First-principles data

Q: What does r²SCAN+rVV10 give for Cs2S3 in Cmc21?
A: The electron mass (along a) is 0.37 m_e, the electron mass (along c) is 0.70 m_e and the electron mass (along b) is 3.0 m_e.

Q: What does r²SCAN+rVV10 give for 1T-Gd2CCl2 in P-3m1?
A: The electron mass (in the ab plane) is 0.42 m_e and the electron mass (along c) is 2.0 m_e.

Task: estimate the r²SCAN+rVV10 result for Ag2 Cl6 Hg1 Pb1 in No. 146.
Answer: electron mass (in the ab plane) 1.8 m_e and electron mass (along c) 1.3 m_e

Task: estimate the r²SCAN+rVV10 result for Br6 Li1 Tl1 Zr1 in No. 163.
Answer: electron mass (in the ab plane) 1.7 m_e and electron mass (along c) 1.2 m_e

Task: estimate the r²SCAN+rVV10 result for K2InAsCl6 in R3.
Answer: electron mass (in the ab plane) 0.65 m_e and electron mass (along c) 0.67 m_e

Q: What does r²SCAN+U give for FePO4 in Pna21?
A: The electron mass (along b) is 26 m_e and the electron mass (along a) is 31 m_e.

Task: estimate the r²SCAN result for Ag2HgSnF8 in P2/m.
Answer: electron mass (at 5° from [101]) 0.44 m_e, electron mass (along b) 0.62 m_e and electron mass (along [10−1]) 0.67 m_e

Q: What does r²SCAN give for Ag2 Se3 Zr1 in No. 1?
A: The electron mass (at 7° from [1−10]) is 0.42 m_e, the electron mass (at 25° from [01−1]) is 0.84 m_e and the electron mass (at 7° from [111]) is 4.3 m_e.

Task: estimate the r²SCAN+rVV10 result for C₈H₁₈Cd₂Cl₄N₂O₆ in No. 14.
Answer: electron mass (at 12° from c) 0.71 m_e, electron mass (at 12° from the normal to the bc plane) 1.1 m_e and electron mass (along b) 2.5 m_e

Q: What does r²SCAN give for Ag1 As1 O6 V1 in No. 15?
A: The electron mass (along b) is 1.3 m_e, the electron mass (at 23° from [101]) is 1.5 m_e and the electron mass (at 14° from [10−1]) is 5.1 m_e.

Q: What does r²SCAN+rVV10 give for Br3 Cs1 H2 in No. 15?
A: The electron mass (at 3° from a) is 0.31 m_e, the electron mass (along b) is 0.38 m_e and the electron mass (at 3° from the normal to the ab plane) is 0.51 m_e.